Simulation summary

According to PET-OMat-S (machine-learned potential), TbTl3 (Pm-3m) (remark: not the ground state) has a unit cell volume (Z = 1) of 109.2 Å³.
At the PBE level, Ta4C3 (R3m) shows a unit cell volume (hexagonal axes) of 261.2 Å³, a number of atoms in the cell of 21 and a volume per atom of 12.44 Å³.
At the MACE-MPA-0 (machine-learned potential) level, ordered Ba0.5Sr0.5TiO3 (Fm-3m) shows a cell volume V (40 atoms) of 508.0 Å³.
According to r2SCAN, CaSn3 (Pm-3m) has a conventional cell volume of 106.4 Å³ and a number of formula units Z of 1.
At the r2SCAN level, fluorite titanium(IV) oxide (Fm-3m) shows a unit-cell volume (Z = 4) of 110.2 Å³.
At the rev-vdW-DF2 level, In4C2Ge (R3m) shows a unit cell volume (hexagonal axes, 21 atoms) of 437.4 Å³.
According to r2SCAN, beta-lutetium disilicate has a volume of the conventional unit cell of 275.9 Å³, a number of atoms in the cell of 22 and a volume per atom of 12.54 Å³.
At the MEAM (force field) level, Mn3Fe2Co3 (Pmm2) shows a cell volume (Z = 1) of 93.79 Å³.
At the r2SCAN level, CaPtInSn (Cmc21) shows a unit cell volume of 361.8 Å³ and a number of formula units Z of 4.
According to r2SCAN+U, FePd2O6 (P2) has a cell volume V (18 atoms) of 193.7 Å³ and a volume per atom of 10.76 Å³.
At the PET-MAD-S 1.6 (machine-learned potential) level, Zr2CSn MAX phase shows a conventional cell volume of 145.3 Å³ and a number of atoms in the cell of 8.
At the MACE-MPA-0 (machine-learned potential) level, Zr4NiBi2 (I4/mcm) shows a unit cell volume of 649.9 Å³ and a number of atoms in the cell of 28.
According to PET-OMat-S (machine-learned potential), Ga2AlP2N (I-4m2) has a unit-cell volume of 209.9 Å³, a number of formula units Z of 2 and a volume per atom of 17.49 Å³.
At the PBEsol level, MgAgGaSe3 (Cm) shows a unit cell volume (12 atoms) of 301.1 Å³ and a volume per atom of 25.09 Å³.
According to MS2, KSbSe2 (P-1) (remark: it relaxed far from the starting structure) has a volume of the unit cell of 525.9 Å³, a number of atoms in the cell of 16 and a volume per atom of 32.87 Å³.
At the r2SCAN level, Nd2NCl3 (Pbcn) shows a unit-cell volume of 581.5 Å³ and a number of formula units Z of 4.
At the r2SCAN level, Ni5PdGaTe2 (I4mm) shows a volume of the unit cell (Z = 2) of 277.9 Å³.
At the PBEsol level, HfPt5 (Cmmm) shows a cell volume (Z = 2) of 187.2 Å³.
At the r2SCAN level, RbNaCu2F8 (I-4) shows a conventional cell volume of 324.7 Å³ and a number of formula units Z of 2.
According to HSE06+D3, AsTeI (R3m) has a unit cell volume (hexagonal axes) of 268.8 Å³ and a number of formula units Z of 3.
According to r2SCAN, CaAcTl2 (Fm-3m) has a volume of the conventional unit cell of 517.4 Å³ and a number of atoms in the cell of 16.
According to r2SCAN, TmMg4Tl5 (P4/m) has a unit cell volume (Z = 1) of 241.5 Å³ and a volume per atom of 24.15 Å³.
At the PET-MAD-S 1.6 (machine-learned potential) level, Li2InAlSeS3 (Cm) shows a volume of the unit cell of 349.9 Å³, a number of formula units Z of 2 and a volume per atom of 21.87 Å³.
According to PBE, cubic perovskite PbSnO3 (Pm-3m) has a volume of the unit cell (5 atoms) of 71.83 Å³.